La3Ga5SnO14 (No. 150), O vacancy (V_O), site 6g at 0.08 0.23 0.76 by r2SCAN with HSE06 band edges (remark: further charges may be stable; By its imaginary polar vibration the perfect crystal would distort at 0 K, and these numbers are for the undistorted form) → zero-phonon line for hole capture in charge state 0 2.65 eV, lattice relaxation energy for hole capture by the 0 charge state 1.29 eV, mean phonon energy ħω for hole capture at q = 0 42 meV, lower-bound Huang-Rhys factor for capture of a hole by the defect with charge 0 30.5, classical hole capture barrier (q = 0) 0.35 eV, emission maximum assuming radiative hole capture by a center of charge 0 1.35 eV
YScO2Se (No. 11), Mg-on-Y substitution (Mg_Y) by r2SCAN with HSE06 band edges (remark: further charges may be stable) → zero-phonon line energy E_ZPL for capture of an electron by the defect with charge 0 2.72 eV, reorganisation energy λ for electron capture by a centre of charge 0 0.65 eV, ⟨ħω⟩ (e⁻ capture, initial q = 0) 28 meV, lower bound to the Huang-Rhys S factor for electron capture at a centre in charge state 0 23.2, classical NMP barrier (e⁻ capture, initial charge state 0) 1.63 eV, PL peak position for radiative electron capture by the 0 charge state 2.07 eV
Mg6SnO8 (Fm-3m), Co on Sn's site by r2SCAN with HSE06 band edges (remark: The perfect crystal gains by a distortion that a defect or a carrier set off in another calculation, so it is probably unstable at 0 K, and these numbers are for the undistorted form; Its formation energy is below zero at every Fermi level, so either the crystal takes up this defect in bulk, or a competing phase that would limit it isn't listed) → zero-phonon line energy E_ZPL for capture of an electron by the defect with charge 0 3.01 eV, reorganisation energy λ for electron capture by a centre of charge 0 0.87 eV, ⟨ħω⟩ (e⁻ capture, initial q = 0) 75 meV, lower bound to the Huang-Rhys S factor for electron capture at a centre in charge state 0 11.6, classical NMP barrier (e⁻ capture, initial charge state 0) 1.31 eV, PL peak position for radiative electron capture by the 0 charge state 2.14 eV
CdSiSb2 (No. 122), O-on-Sb substitution (O_Sb) by r2SCAN+rVV10 with HSE06 band edges → zero-phonon line for hole capture in charge state -3 0.64 eV, lattice relaxation energy for hole capture by the -3 charge state 0.18 eV, emission maximum assuming radiative hole capture by a center of charge -3 0.47 eV, free-to-bound emission linewidth at room temperature (hole capture in charge state -3) 0.23 eV
Cu2TiSe3 (No. 12), H interstitial (H_i) by r2SCAN with HSE06 band edges → zero-phonon line for hole capture in charge state 0 0.68 eV, lattice relaxation energy for hole capture by the 0 charge state 0.07 eV, emission maximum assuming radiative hole capture by a center of charge 0 0.62 eV, free-to-bound emission linewidth at room temperature (hole capture in charge state 0) 0.14 eV
magnesium orthosilicate (Mg2SiO4) (No. 227), Mg vacancy (V_Mg) by r2SCAN with HSE06 band edges → zero-phonon line energy E_ZPL for capture of an electron by the defect with charge -1 4.26 eV, reorganisation energy λ for electron capture by a centre of charge -1 1.35 eV, ⟨ħω⟩ (e⁻ capture, initial q = -1) 83 meV, lower bound to the Huang-Rhys S factor for electron capture at a centre in charge state -1 16.4, classical NMP barrier (e⁻ capture, initial charge state -1) 1.57 eV, PL peak position for radiative electron capture by the -1 charge state 2.91 eV
orthorhombic YF3 (Pnma), S on F's site, site 4c at 0.48 0.25 0.91 by r2SCAN with HSE06 band edges (remark: further charges may be stable) → zero-phonon line for hole capture in charge state -1 5.25 eV, lattice relaxation energy for hole capture by the -1 charge state 1.29 eV, mean phonon energy ħω for hole capture at q = -1 47 meV, lower-bound Huang-Rhys factor for capture of a hole by the defect with charge -1 27.5, classical hole capture barrier (q = -1) 3.05 eV, emission maximum assuming radiative hole capture by a center of charge -1 3.96 eV
Sr3AlSb3 (No. 64), native Sb interstitial (Sb_i) by r2SCAN+rVV10 with HSE06 band edges → zero-phonon line energy E_ZPL for capture of an electron by the defect with charge 0 0.53 eV, reorganisation energy λ for electron capture by a centre of charge 0 0.54 eV, ⟨ħω⟩ (e⁻ capture, initial q = 0) 12 meV, lower bound to the Huang-Rhys S factor for electron capture at a centre in charge state 0 45.7, classical NMP barrier (e⁻ capture, initial charge state 0) 0.00 eV
hafnium titanate (HfTiO4) (No. 2), native O interstitial (O_i) by r2SCAN with HSE06 band edges → zero-phonon line for hole capture in charge state -1 2.60 eV, classical hole capture barrier (q = -1) 0.04 eV
Dy4Te3S4 (No. 12), Te vacancy (V_Te), site 4i at 0.37 0 0.63 by r2SCAN+rVV10 with HSE06 band edges (remark: further charges may be stable) → zero-phonon line for hole capture in charge state -2 1.68 eV, lattice relaxation energy for hole capture by the -2 charge state 0.37 eV, mean phonon energy ħω for hole capture at q = -2 15 meV, lower-bound Huang-Rhys factor for capture of a hole by the defect with charge -2 25.6, classical hole capture barrier (q = -2) 1.15 eV, emission maximum assuming radiative hole capture by a center of charge -2 1.31 eV
zinc pyroarsenate (Zn2As2O7) (No. 15), Zn vacancy (V_Zn), site 8f at 0.18 0.31 0.71 by r2SCAN with HSE06 band edges → zero-phonon line energy E_ZPL for capture of an electron by the defect with charge -1 2.18 eV, reorganisation energy λ for electron capture by a centre of charge -1 1.23 eV, ⟨ħω⟩ (e⁻ capture, initial q = -1) 73 meV, lower bound to the Huang-Rhys S factor for electron capture at a centre in charge state -1 16.9, classical NMP barrier (e⁻ capture, initial charge state -1) 0.18 eV, PL peak position for radiative electron capture by the -1 charge state 0.94 eV
Al17O21N3 (No. 1), native N interstitial (N_i) by r2SCAN with HSE06 band edges (remark: further charges may be stable) → zero-phonon line for hole capture in charge state -1 3.38 eV, lattice relaxation energy for hole capture by the -1 charge state 1.60 eV, mean phonon energy ħω for hole capture at q = -1 79 meV, lower-bound Huang-Rhys factor for capture of a hole by the defect with charge -1 20.3, classical hole capture barrier (q = -1) 0.49 eV, emission maximum assuming radiative hole capture by a center of charge -1 1.78 eV
MgTeO4 (P2/c), interstitial O by r2SCAN with HSE06 band edges (remark: further charges may be stable) → zero-phonon line energy E_ZPL for capture of an electron by the defect with charge +1 2.38 eV, reorganisation energy λ for electron capture by a centre of charge +1 2.07 eV
Zr3TiO8 (I-42m), O vacancy, site 8i at 0.21 0.21 0.16 by r2SCAN with HSE06 band edges (remark: further charges may be stable) → zero-phonon line for hole capture in charge state 0 4.04 eV, mean phonon energy ħω for hole capture at q = 0 51 meV, emission maximum assuming radiative hole capture by a center of charge 0 3.03 eV
zincblende zinc selenide, Zr-on-Zn substitution (Zr_Zn) by hybrid DFT (HSE06) (remark: further charges may be stable) → zero-phonon line for hole capture in charge state +1 1.35 eV, lattice relaxation energy for hole capture by the +1 charge state 0.34 eV, mean phonon energy ħω for hole capture at q = +1 25 meV, lower-bound Huang-Rhys factor for capture of a hole by the defect with charge +1 13.7, classical hole capture barrier (q = +1) 0.74 eV, emission maximum assuming radiative hole capture by a center of charge +1 1.01 eV
MgBe2S3 (No. 9), Mg vacancy (V_Mg) by r2SCAN with HSE06 band edges (remark: further charges may be stable) → zero-phonon line energy E_ZPL for capture of an electron by the defect with charge -1 2.02 eV, reorganisation energy λ for electron capture by a centre of charge -1 0.46 eV, ⟨ħω⟩ (e⁻ capture, initial q = -1) 56 meV, lower bound to the Huang-Rhys S factor for electron capture at a centre in charge state -1 8.2, classical NMP barrier (e⁻ capture, initial charge state -1) 1.35 eV, PL peak position for radiative electron capture by the -1 charge state 1.57 eV
zincite (zinc oxide), Mn interstitial (Mn_i) by DD-RSH-CAM → zero-phonon line energy E_ZPL for capture of an electron by the defect with charge +3 3.19 eV, reorganisation energy λ for electron capture by a centre of charge +3 1.73 eV, ⟨ħω⟩ (e⁻ capture, initial q = +3) 62 meV, lower bound to the Huang-Rhys S factor for electron capture at a centre in charge state +3 27.7, classical NMP barrier (e⁻ capture, initial charge state +3) 0.31 eV, PL peak position for radiative electron capture by the +3 charge state 1.46 eV
alpha-TeO2 (P41212), Sn on Te's site by DD-RSH-CAM (remark: further charges may be stable) → zero-phonon line for hole capture in charge state -1 2.68 eV, lattice relaxation energy for hole capture by the -1 charge state 1.25 eV, mean phonon energy ħω for hole capture at q = -1 55 meV, lower-bound Huang-Rhys factor for capture of a hole by the defect with charge -1 22.7, classical hole capture barrier (q = -1) 0.41 eV, emission maximum assuming radiative hole capture by a center of charge -1 1.43 eV
Pb2B2O5 (No. 1), Eu-on-Pb substitution (Eu_Pb), site 1a at 0.66 0.47 0.66 by r2SCAN with HSE06 band edges → zero-phonon line energy E_ZPL for capture of an electron by the defect with charge +1 1.99 eV, reorganisation energy λ for electron capture by a centre of charge +1 0.54 eV, ⟨ħω⟩ (e⁻ capture, initial q = +1) 56 meV, classical NMP barrier (e⁻ capture, initial charge state +1) 0.98 eV, PL peak position for radiative electron capture by the +1 charge state 1.45 eV, free-to-bound emission linewidth at room temperature (electron capture in charge state +1) 0.46 eV
sinoite (disilicon dinitride oxide), N-on-Si antisite (N_Si) by hybrid DFT (HSE06) → zero-phonon line for hole capture in charge state -1 3.30 eV, lattice relaxation energy for hole capture by the -1 charge state 2.03 eV, mean phonon energy ħω for hole capture at q = -1 57 meV, classical hole capture barrier (q = -1) 0.20 eV, emission maximum assuming radiative hole capture by a center of charge -1 1.27 eV, free-to-bound emission linewidth at room temperature (hole capture in charge state -1) 0.90 eV
γ-yttrium disilicate (No. 14), N-on-O substitution (N_O), site 2a at 0 0 0 by r2SCAN with HSE06 band edges → zero-phonon line energy E_ZPL for capture of an electron by the defect with charge 0 3.95 eV, reorganisation energy λ for electron capture by a centre of charge 0 1.29 eV, ⟨ħω⟩ (e⁻ capture, initial q = 0) 85 meV, lower bound to the Huang-Rhys S factor for electron capture at a centre in charge state 0 15.2, classical NMP barrier (e⁻ capture, initial charge state 0) 1.37 eV, PL peak position for radiative electron capture by the 0 charge state 2.66 eV
HgPbP14 (No. 62), Ge-on-P substitution (Ge_P), site 4c at 0.09 0.25 0.39 by r2SCAN with HSE06 band edges (remark: further charges may be stable) → zero-phonon line energy E_ZPL for capture of an electron by the defect with charge 0 1.31 eV, reorganisation energy λ for electron capture by a centre of charge 0 0.23 eV, ⟨ħω⟩ (e⁻ capture, initial q = 0) 20 meV, lower bound to the Huang-Rhys S factor for electron capture at a centre in charge state 0 11.6, classical NMP barrier (e⁻ capture, initial charge state 0) 1.25 eV, PL peak position for radiative electron capture by the 0 charge state 1.08 eV
AgBi3O2(PO4)2 (P1), Sr on Ag's site by r2SCAN with HSE06 band edges → zero-phonon line for hole capture in charge state 0 2.80 eV, lattice relaxation energy for hole capture by the 0 charge state 1.25 eV, mean phonon energy ħω for hole capture at q = 0 43 meV, lower-bound Huang-Rhys factor for capture of a hole by the defect with charge 0 29.3, classical hole capture barrier (q = 0) 0.48 eV, emission maximum assuming radiative hole capture by a center of charge 0 1.55 eV
K5Na3Mo4O16 (P1), Nb on Mo's site, site 1a at 0.01 1.01 0.72 by r2SCAN with HSE06 band edges (remark: further charges may be stable) → zero-phonon line energy E_ZPL for capture of an electron by the defect with charge 0 4.03 eV, reorganisation energy λ for electron capture by a centre of charge 0 1.62 eV, ⟨ħω⟩ (e⁻ capture, initial q = 0) 61 meV, classical NMP barrier (e⁻ capture, initial charge state 0) 0.90 eV, PL peak position for radiative electron capture by the 0 charge state 2.42 eV, free-to-bound emission linewidth at room temperature (electron capture in charge state 0) 0.81 eV